DFT results

Formula; Space group; Method; Result
CdZn2Te3; Cmc21, No. 36; Stillinger-Weber (force field); volume of the unit cell (Z = 4) 723.5 Å³
SnTl2P2S6; P-3m1, No. 164; r2SCAN+rVV10; volume of the unit cell (Z = 1) 265.2 Å³
ScAuGe; F-43m; PBEsol; volume of the unit cell (Z = 4) 238.3 Å³
GaW2C; P63/mmc, No. 194; MS1; volume of the unit cell (8 atoms) 105.0 Å³
ReZr6Sb2; P-62m, No. 189; PBEsol; "volume of the unit cell 191.2 Å³; number of formula units Z 1"
Al3CuNa2Se6; C2/c, No. 15; r²SCAN; volume of the unit cell (Z = 8) 2285 Å³
TiGaK2Cl6; P-1, No. 2; r2SCAN+U+rVV10; "volume of the unit cell 271.0 Å³; number of atoms in the cell 10"
CuPtNi; I4mm, No. 107; r²SCAN; "volume of the unit cell (Z = 2) 75.42 Å³; volume per atom 12.57 Å³"
MgCdZnO3; R3m; r2SCAN+rVV10; volume of the unit cell (hexagonal axes, Z = 3) 235.5 Å³
MoTaNb4; P-3m1, No. 164; r2SCAN+SOC; "volume of the unit cell 105.2 Å³; number of formula units Z 1"
Ta3SiC4; P-43m, No. 215; r²SCAN; "volume of the unit cell (Z = 1) 105.4 Å³; volume per atom 13.18 Å³"
Ruddlesden-Popper Sr2TiO4; I4/mmm; SCAN; volume of the unit cell (14 atoms) 188.9 Å³
Sn3Ag8; P21/m, No. 11; r²SCAN; "volume of the unit cell 420.0 Å³; number of formula units Z 2"
LuTe; P63/mmc; PBEsol; volume of the unit cell (8 atoms) 211.1 Å³
InNi2IrB; P4/mmm, No. 123; optB86b-vdW; "volume of the unit cell 63.90 Å³; number of atoms in the cell 5"
V6PN2; P312, No. 149; PET-OMAD-S (machine-learned potential); "volume of the unit cell 103.5 Å³; number of atoms in the cell 9; volume per atom 11.50 Å³"